Compound & Space group & Case & Functional & Result & experiment \\
\hline
SmBi2O4Cl & P4/mmm & - & DFT (r2SCAN) & isochoric heat capacity CV at T = 50 K 48.0 J/(mol K); isochoric heat capacity CV at T = 100 K 94.4 J/(mol K); isochoric heat capacity CV at T = 200 K 147.2 J/(mol K); isochoric heat capacity CV at T = 298 K 171.2 J/(mol K); isochoric heat capacity CV at T = 600 K 191.2 J/(mol K); isochoric heat capacity CV at T = 1000 K 196.8 J/(mol K) & - \\
MgAu2Al & P4/mmm & - & DFT (PBEsol) & lowest ω_opt(Γ) (< 0 if imaginary) 43.58 cm⁻¹; direction-averaged CLTE at 300 K 19.84 ×10⁻⁶ K⁻¹; mean Gruneisen parameter ⟨γ⟩ (300 K) 2.875; isobaric heat capacity at 300 K 100.12 J/(mol K); S_298.15 165.92 J/(mol K) & - \\
Sc4RhAl3 & P4/mmm & - & DFT (r2SCAN) & energy above the convex hull 28 meV per atom; cohesion energy 4.66 eV per atom; density of states at the Fermi level 0.43 per eV per atom; unenhanced Sommerfeld coefficient γ 8.08 mJ/(mol K²); mass per unit volume 4.07 g/cm3 & - \\
La3Pt2NiSn3 & P-62m & (10-10) surface, 6.6 Å film & PBEsol+DMFT & electronic heat capacity coefficient 18.063 mJ/(mol K²) & - \\
double perovskite Sr2DySbO6 & - & - & DFT (r2SCAN) & isochoric heat capacity CV at T = 50 K 41 J/(mol K); isochoric heat capacity CV at T = 100 K 100 J/(mol K); isochoric heat capacity CV at T = 200 K 168 J/(mol K); isochoric heat capacity CV at T = 298 K 202 J/(mol K); isochoric heat capacity CV at T = 600 K 235 J/(mol K); isochoric heat capacity CV at T = 1000 K 244 J/(mol K) & - \\
La4Pd3Ag & Pmm2 & - & DFT (r2SCAN) & energy above the convex hull 12 meV per atom; cohesion energy 4.55 eV per atom; density of states at the Fermi level 0.83 per eV per atom; unenhanced Sommerfeld coefficient γ 15.60 mJ/(mol K²); mass per unit volume 7.72 g/cm3 & - \\
MgHfAl & Cmcm & - & PET-MAD, harmonic, on a structure that the potential relaxed and DFT didn't & MLIP ratio of the top to the bottom of the first phonon gap (1 if gapless) 1.03; zero-point energy from a machine-learned potential 35.6 meV per atom; harmonic lattice entropy at 298 K from ML force field phonons 93.3 J/(mol K) & - \\
CoCu4In3 & P3m1 & - & PBEsol+DMFT & electronic heat capacity coefficient 22.272 mJ/(mol K²) & - \\
YSc(AsO4)2 & I-4m2 & - & DFT (r2SCAN) & phonon entropy Sph(50 K) 10 J/(mol K); phonon entropy Sph(100 K) 49 J/(mol K); phonon entropy Sph(200 K) 142 J/(mol K); phonon entropy Sph(298 K) 220 J/(mol K); phonon entropy Sph(600 K) 392 J/(mol K); phonon entropy Sph(1000 K) 535 J/(mol K) & - \\
Ca2Zn4AlSi3 & P-4m2 & - & DFT (r2SCAN) & energy above the convex hull 21 meV per atom; cohesion energy 3.11 eV per atom; density of states at the Fermi level 0.19 per eV per atom; unenhanced Sommerfeld coefficient γ 4.6 mJ/(mol K²); mass per unit volume 4.18 g/cm3 & - \\
CrSnO2 & P63/mmc & - & r2SCAN+U & energy above the convex hull 96 meV per atom; density of states at the Fermi level 0.09 per eV per atom; unenhanced Sommerfeld coefficient γ 0.84 mJ/(mol K²); mass per unit volume 6.33 g/cm3; formation energy with SOC -1.753 eV per atom & - \\
TaAl3 & P4/mmm & - & PET-OMAD-S (machine-learned potential) & lowest ω_opt(Γ) (< 0 if imaginary) 77.12 cm⁻¹; direction-averaged CLTE at 300 K 17.33 ×10⁻⁶ K⁻¹; linear thermal expansivity normal to the c-axis at 300 K 18.23 ×10⁻⁶ K⁻¹; linear thermal expansion coefficient parallel to the c axis at 300 K 15.51 ×10⁻⁶ K⁻¹; mean Gruneisen parameter ⟨γ⟩ (300 K) 2.407; isobaric heat capacity at 300 K 94.44 J/(mol K) & TaAl3 (I4/mmm): linear thermal expansion coefficient = 11.7 10⁻⁶/K \\
MnCoIr2 & I-4m2 & - & DFT (r2SCAN) & energy above the convex hull 119 meV per atom; cohesion energy 5.68 eV per atom; density of states at the Fermi level 0.98 per eV per atom; unenhanced Sommerfeld coefficient γ 9.20 mJ/(mol K²); mass per unit volume 15.69 g/cm3; formation energy with SOC -0.134 eV per atom & - \\
La5Sb2NSe & P4/mmm & - & r2SCAN+rVV10 & energy above the convex hull 113 meV per atom; cohesion energy 5.27 eV per atom; density of states at the Fermi level 0.75 per eV per atom; unenhanced Sommerfeld coefficient γ 15.93 mJ/(mol K²); mass per unit volume 6.43 g/cm3; formation energy with SOC -1.472 eV per atom & - \\
CoPt3Ni2Ta3 & Imm2 & - & PBEsol+DMFT & electronic heat capacity coefficient 39.924 mJ/(mol K²) & - \\
Ti4AgIn & Cmmm & element: Ti & a learned potential, harmonic, at constant volume, without any electrons' part, on a structure that the potential relaxed and DFT didn't & constant-volume heat capacity CV at 298 K (MLIP, harmonic approximation) 139.8 J/(mol K) & - \\
La2Mn3Cu9P7 & P-6 & - & DFT (r2SCAN) & energy above the convex hull 0.0 meV per atom; cohesion energy 4.22 eV per atom; density of states at the Fermi level 0.07 per eV per atom; unenhanced Sommerfeld coefficient γ 3.6 mJ/(mol K²); mass per unit volume 6.58 g/cm3 & - \\
K4NaF6 & R-3c & - & DFT (r2SCAN) & energy above the convex hull 49 meV per atom; cohesion energy 3.53 eV per atom; density of states at the Fermi level 0.93 per eV per atom; unenhanced Sommerfeld coefficient γ 24.0 mJ/(mol K²); mass per unit volume 2.62 g/cm3 & - \\
Zn2MnO3 & Cc & - & r2SCAN+U & isochoric heat capacity CV at T = 50 K 25.2 J/(mol K); isochoric heat capacity CV at T = 100 K 55.2 J/(mol K); isochoric heat capacity CV at T = 200 K 98.4 J/(mol K); isochoric heat capacity CV at T = 298 K 120.6 J/(mol K); isochoric heat capacity CV at T = 600 K 141.0 J/(mol K); isochoric heat capacity CV at T = 1000 K 146.4 J/(mol K) & - \\
Ba2Au3Zn5 & Ibam & - & DFT (r2SCAN) & energy above the convex hull 31 meV per atom; cohesion energy 2.63 eV per atom; density of states at the Fermi level 0.49 per eV per atom; unenhanced Sommerfeld coefficient γ 11.5 mJ/(mol K²); mass per unit volume 8.83 g/cm3; formation energy with SOC -0.471 eV per atom & - \\
BaLaPdS3 & Cmcm & - & r2SCAN+rVV10 & energy above the convex hull 95 meV per atom; cohesion energy 5.23 eV per atom; density of states at the Fermi level 0.72 per eV per atom; unenhanced Sommerfeld coefficient γ 10.20 mJ/(mol K²); mass per unit volume 5.29 g/cm3 & - \\
V2MoN3 & R32 & - & PBEsol+DMFT & electronic heat capacity coefficient 7.938 mJ/(mol K²) & - \\
Zr8Zn & I4/mmm & - & DFT (r2SCAN) & energy above the convex hull 72 meV per atom; cohesion energy 5.22 eV per atom; density of states at the Fermi level 1.07 per eV per atom; unenhanced Sommerfeld coefficient γ 22.77 mJ/(mol K²); mass per unit volume 6.61 g/cm3 & - \\
CuGaSeS & Cc & - & DFT (PBEsol) & direction-averaged CLTE at 300 K 7.558 ×10⁻⁶ K⁻¹; mean Gruneisen parameter ⟨γ⟩ (300 K) 0.924; isobaric heat capacity at 300 K 92.64 J/(mol K); S_298.15 131.20 J/(mol K) & - \\
takedaite (Ca3(BO3)2) & - & - & r2SCAN, quasi-harmonic to first order, at constant pressure, with the electrons' part, if any & heat capacity at constant pressure at 300 K (r2SCAN) 190 J/(mol K) & heat capacity = 187.9 J/(mol K) (298 K) \\
MgPd14As & Amm2 & - & DFT (r2SCAN) & energy above the convex hull 64 meV per atom; cohesion energy 4.04 eV per atom; density of states at the Fermi level 1.08 per eV per atom; unenhanced Sommerfeld coefficient γ 40.8 mJ/(mol K²); mass per unit volume 10.97 g/cm3 & - \\
Zr6Rh5Pt & Immm & - & DFT (r2SCAN) & energy above the convex hull 101 meV per atom; cohesion energy 6.41 eV per atom; density of states at the Fermi level 0.80 per eV per atom; unenhanced Sommerfeld coefficient γ 22.6 mJ/(mol K²); mass per unit volume 9.70 g/cm3; formation energy with SOC -0.823 eV per atom & - \\
Y6C2PTe3 & C2/m & - & DFT (r2SCAN) & energy above the convex hull 8 meV per atom; cohesion energy 5.50 eV per atom; density of states at the Fermi level 0.24 per eV per atom; unenhanced Sommerfeld coefficient γ 6.8 mJ/(mol K²); mass per unit volume 5.70 g/cm3; formation energy with SOC -1.322 eV per atom & - \\
beta-PrZnPO & - & - & DFT (r2SCAN) & isochoric heat capacity CV at T = 50 K 21.2 J/(mol K); isochoric heat capacity CV at T = 100 K 48.8 J/(mol K); isochoric heat capacity CV at T = 200 K 77.6 J/(mol K); isochoric heat capacity CV at T = 298 K 88.4 J/(mol K); isochoric heat capacity CV at T = 600 K 96.8 J/(mol K); isochoric heat capacity CV at T = 1000 K 98.8 J/(mol K) & - \\
La4IrSi3 & Pmm2 & - & DFT (r2SCAN) & energy above the convex hull 72 meV per atom; cohesion energy 5.40 eV per atom; density of states at the Fermi level 0.70 per eV per atom; unenhanced Sommerfeld coefficient γ 13.12 mJ/(mol K²); mass per unit volume 6.74 g/cm3; formation energy with SOC -0.798 eV per atom & - \\
AgAu2Zn8 & Immm & - & DFT (r2SCAN) & energy above the convex hull 35 meV per atom; cohesion energy 2.06 eV per atom; density of states at the Fermi level 0.22 per eV per atom; unenhanced Sommerfeld coefficient γ 5.6 mJ/(mol K²); mass per unit volume 9.95 g/cm3; formation energy with SOC -0.121 eV per atom & - \\
Ti5Ni6Cu & Immm & - & PBEsol+DMFT & electronic heat capacity coefficient 33.92 mJ/(mol K²) & - \\